Simulation summary

La2YZrAs4 [P2/m] / r²SCAN+rVV10 / shortest Zr–As distance: 2.81 Å / shortest Y–As distance: 2.89 Å / shortest La–As distance: 3.00 Å
Al5 Cu4 Rh1 [C2/m], biaxial ε_∥ = +4.5%, (010) plane / r²SCAN / maximum first-shell Cu–neighbour separation r_max: 2.983 Å / out-of-plane strain ε_⊥ for the (010) orientation: -3.072 %
Mg2 Rb2 S3 [C2/m] / r²SCAN+rVV10 / B/G: 2.01 / speed of longitudinal sound waves: 4.36 km/s / shear-wave speed c_s: 2.38 km/s / Debye-averaged speed of sound: 2.66 km/s / Debye temperature T_D: 263 K / lower limit of lattice thermal conductivity: 0.56 W/m·K
As2 In6 N3 P1 [P3m1], P3m1 atomic arrangement with 33% mixed pairs / r²SCAN / density of states N(E) averaged over approximately E_F ± 0.4 eV: 0.116 states/eV per atom
Ag3 Br4 Cs1 [Pm-3m] / HSE / computed VBM–CBM gap: 2.03 eV
Ba2Pd4PtSn3 [P-4m2] / r²SCAN / volume per atom: 23.6 Å^3/atom
C₄H₁₆N₁₀O₆Se [P-1] / r²SCAN+rVV10 shifted to the HSE06 gap / direct optical absorption onset E_onset at 1 μm⁻¹: 5.35 eV / computed absorption onset energy minus bandgap: 0.94 eV / direct optical absorption onset E_onset at 10 μm⁻¹: 5.92 eV / linear absorption coefficient (direct transitions, 589 nm): 0.00 per μm / maximum theoretical PV efficiency for a 0.5-micrometer-thick absorber (direct absorption only): 0.0 %
Ga2 Pd4 Sc1 Zr1 [P-6m2], Pt dopant on a Pd site (Pt_{Pd}) (next to 3 Ga, 4 Pd, 3 Sc and 1 Zr), 1/16 substitution / GGA-PBEsol / density of states N(E) averaged over approximately E_F ± 0.4 eV: 0.553 states/eV per atom
As1 Cr1 O6 Th1 [P-31c], temperature: 300 / Boltzmann equation in r²SCAN+U / mean relative phonon linewidth at 300 K (BTE, r2SCAN+U): 0.99 % / proportion of κ_lat due to intermode phonon tunnelling at 300 K (Boltzmann transport, r²SCAN+U): 4.01 %
As2 P6 Sr5 [C2/m] / r²SCAN+SOC (remark: The undoped crystal's own electrons and holes change the coefficient by 10 μV/K or more up to 10¹⁸ per cm³ at 900 K, and the second set's often at heavier doping and lower temperature too. Those values hang on the gap, and on giving electrons and holes the same relaxation time. r2SCAN usually makes a gap too narrow. HSE06 gives these bands a gap of 1.70 eV) / undoped conductivity σ divided by scattering time τ at 900 K: 0.0032 ×10¹⁸ per Ω m s
In1 La2 Sn8 [P4/mmm] / r²SCAN / elastic constant C11: 75.5 GPa / elastic constant C12: 42.8 GPa / elastic constant C13: 34.2 GPa / elastic constant C33: 67.9 GPa / elastic constant C44: 10.9 GPa / elastic constant C66: 36.0 GPa
Ga3 La2 [Cmce] / r²SCAN / orbital-resolved DOS at E_F for La 5d (eV⁻¹ per La atom): 0.72 / orbital-resolved DOS at E_F for La 4f (eV⁻¹ per La atom): 0.081 / orbital-resolved DOS at E_F for Ga 4s (eV⁻¹ per Ga atom): 0.036 / orbital-resolved DOS at E_F for Ga 4p (eV⁻¹ per Ga atom): 0.32
Al1 N1 O2 Zn2 [Cmc2₁], Cu dopant on an Al site (Cu_{Al}) / r²SCAN, against HSE06's band edges / depth of the donor charge transition level from the CBM: 2.24 eV / acceptor level position above E_v: 2.15 eV / depth of the deepest CTL from the closest band edge: 1.16 eV
C15 TiCo₂ / HSE12 / computed VBM–CBM gap: 0.00 eV
epsilon-GaSe, Pb dopant on a Se site (Pb_{Se}) (site 2 of 2), 1/16 substitution / r²SCAN+rVV10+SOC (remark: doubtful: it includes the strain energy of another functional's geometry) / substitution energy E_sub: 2.90 eV
MgZr3 [I4/mmm] / r²SCAN+D3(BJ) / volume per atom: 22.1 Å^3/atom
B2 Pd5 [C2/c] / r²SCAN / crystallographic density D_x: 10.57 g/cc / atomisation energy per atom: 4.96 eV per atom / DOS(E_F): 0.313 per eV per atom [experiment: density = 10.684 g/cm³ (X-ray)]
Cd1 In1 Na2 O4 [P2/m] / r²SCAN / volume per atom: 12.6 Å^3/atom
ordered Sn₀.₂₅Si₀.₇₅ [P-3m1] / HSE / computed VBM–CBM gap: 0.43 eV
La2 Mg3 Y1 [P4/mmm] / r²SCAN / modulus of rigidity (G): 20.8 GPa / Young's modulus (Y): 52.4 GPa / ν: 0.26 / crystallographic density D_x: 4.04 g/cc / bulk modulus (K): 36.6 GPa / universal anisotropy factor A_U: 3.6
HfSn3O8 [P-4m2], -1.5% uniaxial strain along [001], other dimensions held / r²SCAN / elastic strain energy: 2.159 meV/atom / uniaxial stress (+ tensile, − compressive): -3.384 GPa
Co1 Cr1 Pt2 [P4/mmm] / PET-OMat-S (machine-learned potential) / C44: 139.2 GPa / polycrystalline Poisson's ratio ν (Hill average): 0.237 / polycrystalline P-wave velocity: 4.566 km/s / aggregate shear-wave velocity V_S: 2.680 km/s / Debye characteristic temperature from elastic data: 369.4 K
MgSn2O3 [Pnma] / r²SCAN / electron DOS effective mass: 0.67 m₀ / CB effective density of states at 300 K: 1.4e+19 cm^-3 / splitting between the lowest and second-lowest conduction bands: 0.00 eV / hole mass: 0.66 m₀ / density of states effective mass of holes: 1.3 m₀ / effective density of states at the valence band edge at 300 K: 3.6e+19 cm^-3
S4 Sc2 Sr1 [Pnma], interstitial H (Hᵢ) / HSE / (+/-) thermodynamic transition level above the valence band edge: 1.93 eV / (+/-) thermodynamic transition level below the conduction band edge: 0.40 eV